DFT results

Formula & Space group & Case & Method & Result \\
\hline
SnSi8C & Cm & (010) surface, 3.7 Å film & DFT (LDA) & E_vac − E_CBM 4.45 eV \\
cubic Cu3Ta & Fm-3m, cubic & - & EAM (force field) & c11 107.0 GPa; c12 129.9 GPa; c44 76.43 GPa \\
hexagonal Tl3AsO4 & P63, hexagonal & n-type carriers & r²SCAN+SOC & peak relaxation-time-normalized power factor at room temperature 21 ×10¹⁰ W/(m K² s); peak relaxation-time-normalized power factor at 600 K 42 ×10¹⁰ W/(m K² s); peak relaxation-time-normalized power factor at 900 K 58 ×10¹⁰ W/(m K² s) \\
orthorhombic GaZnAuNb & Pmmm, orthorhombic & - & DFT-r2SCAN & number of electrons in occupied 4s states per Ga atom 1.2; barycentre of the filled part of the Ga 4s band referenced to the Fermi energy -6.81 eV; number of electrons in occupied 4p states per Ga atom 2.5; barycentre of the filled part of the Ga 4p band referenced to the Fermi energy -3.59 eV \\
monoclinic Rh2Ni2Zr2HfAs4 & Pm, monoclinic & - & DFT-r2SCAN & NN Ni–As separation 2.34 angstrom; NN Rh–As separation 2.45 angstrom; NN Zr–As separation 2.63 angstrom; NN Hf–As separation 2.79 angstrom \\
monoclinic Cr3Mo2B2 & C2/m, monoclinic & - & DFT-r2SCAN & B NQCC (absolute value) 0.210 MHz; highest nuclear quadrupole resonance frequency of boron 0.106 MHz \\
CdZnO2 & Pna21 & Zn vacancy & DFT-HSE06 & (2+/0) defect level above the top of the valence band 0.67 eV; (2+/0) defect level below the bottom of the conduction band 0.93 eV; (0/-) defect level above the top of the valence band 1.05 eV; (0/-) defect level below the bottom of the conduction band 0.55 eV; (-/2-) defect level above the top of the valence band 1.18 eV; (-/2-) defect level below the bottom of the conduction band 0.42 eV \\
YCoP2 & I-4m2 & - & PET-OMat-S (machine-learned potential) & Hill shear modulus 75.61 GPa; Hill-averaged Young's modulus 188.5 GPa; c11 213.1 GPa; c12 78.50 GPa; c13 82.99 GPa; c33 201.8 GPa \\
monoclinic In2Zn4Zr3 & C2/m, monoclinic & - & DFT-r2SCAN & principal EFG component Vzz at the In site 8.40 ×10²¹ V/m²; asymmetry parameter of the electric field gradient at In 0.07; In NQCC (absolute value) 157 MHz; highest nuclear quadrupole resonance frequency of indium 26.1 MHz \\
Fr2ZrW3O12 & C2 & - & DFT-r2SCAN & convex hull distance ΔE_hull 0.0 meV per atom; crystal density 7.31 g/cm3; formation enthalpy with spin-orbit coupling -2.615 eV/atom \\
monoclinic Cr2La2C3 & C2/m, monoclinic & - & DFT-r2SCAN & principal EFG component Vzz at the La site 10.7 ×10²¹ V/m²; asymmetry parameter of the electric field gradient at La 0.87; La NQCC (absolute value) 53.4 MHz; highest nuclear quadrupole resonance frequency of lanthanum 10.5 MHz; principal EFG component Vzz at the Cr site 4.51 ×10²¹ V/m²; asymmetry parameter of the electric field gradient at Cr 0.77 \\
tetragonal CaCl2F8 & I422, tetragonal & - & diffusion Monte Carlo on cohesion (with LDA's fixed nodes, against r²SCAN) & DMC correction to E_coh -0.24 eV/atom \\
monoclinic WIn2KF8 & C2/m, monoclinic & - & r²SCAN+U & net spin moment 0.00 μB per atom \\
cubic ZnFr3F6 & Fm-3m, cubic & - & DFT-r2SCAN & magnetic moment on the zinc atom 0.25 μ_B; magnetic moment on the fluorine atom 0.12 μ_B \\
monoclinic C5H6N2S & C2/c, monoclinic & - & r²SCAN+rVV10 & hole effective mass along the b axis 6.4 mₑ; [10−1] hole mass 7.8 mₑ; effective mass of holes in a direction inclined at 28° to [101] 11 mₑ \\
monoclinic NbHfZr2Se8 & C2/m, monoclinic & +1% (100) biaxial strain & rVV10 & frequency of the lowest Γ-point optical mode (negative values denote imaginary frequencies) 54.93 cm-1 \\